Simulation summary

At the r²SCAN+rVV10 level, amorphous As33Se67 (remark: a learned potential made the glass) shows a density ρ of 4.405 g/cm3, a tensile modulus of 14.581 GPa, a ⟨CN⟩ of 2.333, an average distance between bonded atoms of 2.416 angstrom and a formation energy of -0.018 eV atom⁻¹.
At the r²SCAN+rVV10 level, glassy germanium-tellurium-sulfur (5 at.% Ge, 14 at.% Te and 81 at.% S) (remark: a learned potential made the glass) shows a density ρ of 2.80 g/cm3.
At the DFT-r2SCAN level, hexagonal NbFe₆Ge₆ (No. 191) shows a density ρ of 8.11 g/cm3, an energy above the convex hull of competing phases of 11 meV atom⁻¹, a cohesive energy of 4.55 eV atom⁻¹ and a density of states at the Fermi energy of 0.49 per eV per atom.
According to r²SCAN+rVV10, glassy Al-Ti-Zr-Hf-O (cation ratio Al:Ti:Zr:Hf = 45:21:21:13) (remark: a learned potential made the glass) has a density ρ of 4.915 g/cm3, a tensile modulus of 149.504 GPa, a mean number of nearest neighbours around a cation of 5.523, an average distance between bonded atoms of 1.968 angstrom and a formation energy of -3.413 eV atom⁻¹.
At the DFT-r2SCAN level, amorphous Ti69N31 (remark: a learned potential made the glass) shows a density ρ of 4.752 g/cm3, a ⟨CN⟩ of 10.686, an average distance between bonded atoms of 2.641 angstrom and a formation energy of -1.044 eV atom⁻¹.
At the DFT-r2SCAN level, melt-quenched amorphous zirconium-niobium-aluminum (78 at.% Zr, 14 at.% Nb and 8 at.% Al) (remark: a learned potential made the glass) shows a density ρ of 6.511 g/cm3, a ⟨CN⟩ of 12.4, an average distance between bonded atoms of 3.157 angstrom and a formation energy of 0.0563 eV atom⁻¹.
At the DFT-r2SCAN level, rhombohedral MnNi₄Zn₃ (No. 166) shows a density ρ of 8.58 g/cm3, an energy above the convex hull of competing phases of 16 meV atom⁻¹, a cohesive energy of 3.53 eV atom⁻¹ and a density of states at the Fermi energy of 0.29 per eV per atom.
At the r²SCAN+U level, tetragonal AgNi₂F₆ (No. 136) shows a density ρ of 5.14 g/cm3.
According to r²SCAN+rVV10, glassy Al₂₉.₄Si₁₂.₆O₃₅.₄N₂₂.₆ (remark: a learned potential made the glass) has a density ρ of 3.058 g/cm3, a tensile modulus of 185.544 GPa, a mean number of nearest neighbours around a cation of 4.282, an average distance between bonded atoms of 1.802 angstrom and a formation energy of -2.345 eV atom⁻¹.
According to DFT-PBEsol, trigonal Co₂Ga₂Sn (No. 164) has a density ρ of 8.523 g/cm3, an average nearest-neighbour interatomic distance of 2.406 angstrom, an a of 4.173 angstrom, a lattice constant c of 4.858 angstrom and an average Co-site bond length (11 nearest neighbors) of 2.605 angstrom.
According to DFT-r2SCAN, Hg6TiV2S6 (R-3) has a density ρ of 7.71 g/cm3, an energy above the convex hull of competing phases of 49 meV atom⁻¹, a cohesive energy of 3.01 eV atom⁻¹ and a density of states at the Fermi energy of 0.41 per eV per atom.
According to DFT-r2SCAN, tetragonal MnAu₄In (No. 123) has a density ρ of 14.7 g/cm3.
According to DFT-r2SCAN, Li2V6O13 (C2/m) has a density ρ of 3.80 g/cm3, an energy above the convex hull of competing phases of 51 meV atom⁻¹, a cohesive energy of 5.82 eV atom⁻¹ and a density of states at the Fermi energy of 0.32 per eV per atom.
At the r²SCAN+rVV10 level, trigonal Hf₂NbS₅Te (No. 156) shows a density ρ of 6.040 g/cm3, an average nearest-neighbour interatomic distance of 2.557 angstrom, an a of 3.589 angstrom, a lattice constant c of 18.18 angstrom and an average Nb-site bond length (6 nearest neighbors) of 2.522 angstrom.
At the r²SCAN+rVV10 level, amorphous Hf76Y16Al8 oxide (remark: a learned potential made the glass) shows a density ρ of 8.463 g/cm3, a tensile modulus of 140.111 GPa, a mean number of nearest neighbours around a cation of 6.314, an average distance between bonded atoms of 2.125 angstrom and a formation energy of -3.721 eV atom⁻¹.
According to r²SCAN+rVV10, tetragonal B₂AsP (No. 122) has a density ρ of 4.21 g/cm3, an energy above the convex hull of competing phases of 9 meV atom⁻¹ and a cohesive energy of 5.11 eV atom⁻¹.